DFT results

r2SCAN shifted to the HSE06 gap run on NdGaGe2O7 [P21/c] finished: refractive index at long wavelengths = 1.83, electronic permittivity = 3.36, refractive index at 589 nm = 1.86, birefringence at long wavelengths = 0.058, birefringence at 589 nm = 0.061, Abbe number = 48
r2SCAN shifted to the HSE06 gap + SOC run on trigonal BaPbOsO6 [P312, #149] finished: refractive index at long wavelengths = 3.60, electronic permittivity = 13.0, birefringence at long wavelengths = 1.807, birefringence at 589 nm = 1.443, onset of direct absorption at 1 per μm = 1.13 eV, computed onset above band gap = 0.13 eV
r2SCAN shifted to the HSE06 gap run on Li5ReO5 [C2/m] finished: refractive index at long wavelengths = 2.21, electronic permittivity = 4.87, refractive index at 589 nm = 2.27, birefringence at long wavelengths = 0.512, birefringence at 589 nm = 1.181, onset of direct absorption at 1 per μm = 1.65 eV
r2SCAN+rVV10 shifted to the HSE06 gap run on monoclinic C12H8O4Pb [C2/c, #15] finished: refractive index at long wavelengths = 2.04, electronic permittivity = 4.14, refractive index at 589 nm = 2.24, birefringence at long wavelengths = 0.649, birefringence at 589 nm = 0.961, Abbe number = 4.7
r2SCAN+rVV10 shifted to the HSE06 gap run on rhombohedral IrTe6Cl3 [R-3c, #167] finished: refractive index at long wavelengths = 3.18, electronic permittivity = 10.1, refractive index at 589 nm = 3.92, birefringence at long wavelengths = 0.268, birefringence at 589 nm = 0.459, onset of direct absorption at 1 per μm = 2.00 eV
r2SCAN+U+rVV10 shifted to the HSE06 gap run on VNICl3 [P-1] finished: refractive index at long wavelengths = 2.24, electronic permittivity = 5.03, refractive index at 589 nm = 2.47, birefringence at long wavelengths = 0.670, birefringence at 589 nm = 0.846, onset of direct absorption at 1 per μm = 2.43 eV
r2SCAN+rVV10 shifted to the HSE06 gap run on TbErSe2Br2 [Pmm2] finished: refractive index at long wavelengths = 2.23, electronic permittivity = 4.96, refractive index at 589 nm = 2.34, birefringence at long wavelengths = 0.188, birefringence at 589 nm = 0.257, Abbe number = 14
r2SCAN shifted to the HSE06 gap run on monoclinic Li6NBrCl2 [C2/m, #12] finished: refractive index at long wavelengths = 1.75, electronic permittivity = 3.07, refractive index at 589 nm = 1.80, birefringence at long wavelengths = 0.035, birefringence at 589 nm = 0.040, Abbe number = 21
r2SCAN shifted to the HSE06 gap + SOC run on cubic Fr2AgBiBr6 [Fm-3m, #225] finished: refractive index at long wavelengths = 2.25, electronic permittivity = 5.04, refractive index at 589 nm = 2.60, onset of direct absorption at 1 per μm = 2.44 eV, computed onset above band gap = 0.63 eV, onset of direct absorption at 10 per μm = 2.54 eV
r2SCAN shifted to the HSE06 gap run on spinel HgAl2S4 finished: refractive index at long wavelengths = 2.53, electronic permittivity = 6.41, refractive index at 589 nm = 2.71, onset of direct absorption at 1 per μm = 2.40 eV, computed onset above band gap = 0.03 eV, onset of direct absorption at 10 per μm = 3.44 eV
r2SCAN+rVV10 shifted to the HSE06 gap run on monoclinic C16H11NOS [Cc, #9] finished: refractive index at long wavelengths = 1.94, electronic permittivity = 3.76, refractive index at 589 nm = 2.04, birefringence at long wavelengths = 0.438, birefringence at 589 nm = 0.541, Abbe number = 11
r2SCAN+rVV10 shifted to the HSE06 gap run on CsYPuBr6 [P-31c] finished: refractive index at long wavelengths = 1.87, electronic permittivity = 3.50, refractive index at 589 nm = 1.43, birefringence at long wavelengths = 0.182, birefringence at 589 nm = 0.530, onset of direct absorption at 1 per μm = 1.70 eV
r2SCAN+rVV10 shifted to the HSE06 gap run on BaYAgSe3 [P21/m] finished: refractive index at long wavelengths = 2.51, electronic permittivity = 6.32, refractive index at 589 nm = 2.75, birefringence at long wavelengths = 0.037, birefringence at 589 nm = 0.101, onset of direct absorption at 1 per μm = 2.32 eV
r2SCAN+rVV10 shifted to the HSE06 gap run on C8H5Cl2NO [P21/c] finished: refractive index at long wavelengths = 1.80, electronic permittivity = 3.23, refractive index at 589 nm = 1.85, birefringence at long wavelengths = 0.167, birefringence at 589 nm = 0.185, Abbe number = 21
r2SCAN shifted to the HSE06 gap run on tetragonal Y2O2(SO4) [I-42m, #121] finished: refractive index at long wavelengths = 1.79, electronic permittivity = 3.21, refractive index at 589 nm = 1.81, birefringence at long wavelengths = 0.047, birefringence at 589 nm = 0.050, Abbe number = 59
r2SCAN+rVV10 shifted to the HSE06 gap run on monoclinic CdGe5Br12 [C2/m, #12] finished: refractive index at long wavelengths = 2.37, electronic permittivity = 5.60, refractive index at 589 nm = 2.51, birefringence at long wavelengths = 0.083, birefringence at 589 nm = 0.103, Abbe number = 12
r2SCAN+rVV10 shifted to the HSE06 gap run on monoclinic HgCdBr3 [C2/m, #12] finished: refractive index at long wavelengths = 2.17, electronic permittivity = 4.71, refractive index at 589 nm = 2.28, birefringence at long wavelengths = 0.362, birefringence at 589 nm = 0.466, Abbe number = 14
r2SCAN shifted to the HSE06 gap + SOC run on tetragonal BiNbO4 [I41/a, #88] finished: refractive index at long wavelengths = 2.40, electronic permittivity = 5.77, refractive index at 589 nm = 2.51, birefringence at long wavelengths = 0.113, birefringence at 589 nm = 0.141, Abbe number = 18
r2SCAN+rVV10 shifted to the HSE06 gap run on monoclinic CuAlI2Br2 [C2, #5] finished: refractive index at long wavelengths = 1.96, electronic permittivity = 3.85, refractive index at 589 nm = 2.02, birefringence at long wavelengths = 0.024, birefringence at 589 nm = 0.029, Abbe number = 25
r2SCAN shifted to the HSE06 gap run on monoclinic LiScAs2O7 [C2, #5] finished: refractive index at long wavelengths = 1.75, electronic permittivity = 3.07, refractive index at 589 nm = 1.78, birefringence at long wavelengths = 0.038, birefringence at 589 nm = 0.039, Abbe number = 49
r2SCAN shifted to the HSE06 gap + SOC run on orthorhombic CaBiO2I [Cmcm, #63] finished: refractive index at long wavelengths = 2.22, electronic permittivity = 4.91, refractive index at 589 nm = 2.31, birefringence at long wavelengths = 0.114, birefringence at 589 nm = 0.132, Abbe number = 17
r2SCAN+U shifted to the HSE06 gap run on monoclinic AlV3O6 [C2, #5] finished: refractive index at long wavelengths = 2.23, electronic permittivity = 4.96, refractive index at 589 nm = 2.17, birefringence at long wavelengths = 0.150, birefringence at 589 nm = 0.621, onset of direct absorption at 1 per μm = 1.89 eV
r2SCAN+U+rVV10 shifted to the HSE06 gap run on monoclinic InCrCl4 [C2/c, #15] finished: refractive index at long wavelengths = 2.06, electronic permittivity = 4.25, refractive index at 589 nm = 2.20, birefringence at long wavelengths = 0.015, birefringence at 589 nm = 0.058, onset of direct absorption at 1 per μm = 2.34 eV
r2SCAN shifted to the HSE06 gap run on rhombohedral HoOF finished: refractive index at long wavelengths = 1.77, electronic permittivity = 3.14, refractive index at 589 nm = 1.79, birefringence at long wavelengths = 0.024, birefringence at 589 nm = 0.026, Abbe number = 64 [experiment: HoOF (phase not stated): refractive index 1.785 (at 589 nm)]